DFT results

r2SCAN+rVV10 predicts that EuScSb (europium scandium antimonide) (I4/mmm, #139) has a total magnetic moment per formula unit of 8.1 μB. r2SCAN+rVV10 predicts that MgCdS2 (magnesium cadmium sulfide) (P3m1, #156) has a total magnetic moment per formula unit of 0.00 μB. rev-vdW-DF2 gives antimony(III) fluoride (SbF3) (Ama2, #40) a total magnetic moment per formula unit of 0.00 μB. r²SCAN gives TiSnF6 (titanium tin fluoride) (Fm-3m, #225) a total magnetic moment per formula unit of 0.00 μB. r²SCAN gives Li2AlNb2VO10 (I4/m, #87) a total magnetic moment per formula unit of 0.00 μB. r²SCAN predicts that KScTi2O6 (potassium scandium titanium oxide) (Pmc2_1, #26) has a total magnetic moment per formula unit of 0.00 μB. r²SCAN predicts that Rb3InHfO5 (C2/m) has a total magnetic moment per formula unit of 0.00 μB. r²SCAN gives barium gadolinium niobate (Ba2GdNbO6) (I4/m, #87) (remark: the magnetic order is undecided) a total magnetic moment per formula unit of 7.0 μB. r2SCAN+U predicts that Mn2HfSe6 (manganese hafnium selenide) (P-3m1, #164) (remark: the magnetic order is undecided) has a total magnetic moment per formula unit of 6.00 μB. PBE predicts that CrF3 (Pm-3m) has a total magnetic moment per formula unit of 0.00 μB. r²SCAN gives CuNbO3 (copper niobium oxide) (C2/m, #12) a total magnetic moment per formula unit of 0.00 μB. r²SCAN predicts that tricalcium silicate (Ca3SiO5) (I4/mcm, #140) has a total magnetic moment per formula unit of 0.00 μB.